Al3BP4 [Cm]
functional: r2SCAN
cell volume V: 290.0 Å³
number of atoms in the cell: 16

MgRuIrAl [F-43m]
functional: r2SCAN+SOC
cell volume V (16 atoms): 223.0 Å³

Sn₂InCuO₆ [R3, rhombohedral]
functional: PBEsol
cell volume V (hexagonal axes): 372.5 Å³
number of formula units Z: 3

C₁₀H₆Cl₂CuI₄N₂ [P-1, triclinic]
functional: r2SCAN+D3(BJ)
cell volume V (25 atoms): 441.7 Å³
volume per atom: 17.67 Å³

Ba2GaO4 [I4/mmm]
functional: r2SCAN+SOC
cell volume V: 213.7 Å³
number of atoms in the cell: 14

Nb₃Hf [P4/mmm, tetragonal]
functional: optB88-vdW
cell volume V: 75.69 Å³
number of atoms in the cell: 4
volume per atom: 18.92 Å³

wurtzite gallium(III) arsenide [P6₃mc, hexagonal]
functional: LDA
cell volume V (4 atoms): 87.85 Å³
volume per atom: 21.96 Å³

Pb₂NaRbCl₆ [P4/mmm, tetragonal]
functional: PBE+D3
cell volume V: 371.1 Å³
number of formula units Z: 1

Y₃As₂PO₁₂ [C222, orthorhombic]
functional: HSE06
cell volume V: 789.3 Å³
number of atoms in the cell: 36

manganese metal [Fm-3m, cubic]
functional: LAK
cell volume V (4 atoms): 43.32 Å³

Ba3C [P63/mcm]
functional: PET-OMat-S (machine-learned potential)
cell volume V (Z = 2): 380.8 Å³

Ru2Pd2Pt [P-3m1]
functional: r2SCAN
cell volume V (Z = 2): 144.3 Å³

pyrochlore lutetium stannate
functional: r2SCAN+rVV10
cell volume V: 1084 Å³
number of atoms in the cell: 88

GaSc [Pm-3m, cubic]
functional: r2SCAN
cell volume V: 37.24 Å³
number of formula units Z: 1

Zn₃Cd₃S₄Se₂ [Cm, monoclinic]
functional: BEEF-vdW
cell volume V: 589.2 Å³
number of formula units Z: 2
volume per atom: 24.55 Å³

SnSiGe₂ [R3m, rhombohedral]
functional: LDA
cell volume V (hexagonal axes, 12 atoms): 285.3 Å³

CdZn2S3 [Imm2]
functional: Stillinger-Weber (force field)
cell volume V: 256.0 Å³
number of formula units Z: 2

BaPdIn2 [Cmcm]
functional: PET-MAD-S 1.6 (machine-learned potential)
cell volume V (Z = 4): 448.6 Å³
volume per atom: 28.04 Å³

Ga₄Hf₅ [Pnma, orthorhombic]
functional: r2SCAN
cell volume V (36 atoms): 684.0 Å³

Zn2SiS4 [I-42m]
functional: B3LYP
cell volume V (Z = 2): 308.6 Å³

KCuSiAs2 [I-4m2]
functional: r2SCAN+rVV10
cell volume V: 211.8 Å³
number of atoms in the cell: 10

ZnRu₄Hf₃ [R-3m, rhombohedral]
functional: r2SCAN
cell volume V (hexagonal axes, Z = 3): 382.6 Å³

AlGa₃Sb₄ [Cm, monoclinic]
functional: LDA
cell volume V: 446.8 Å³
number of atoms in the cell: 16

Al₂Ag₂Te₃S [C2, monoclinic]
functional: r2SCAN
cell volume V: 448.6 Å³
number of formula units Z: 2
volume per atom: 28.04 Å³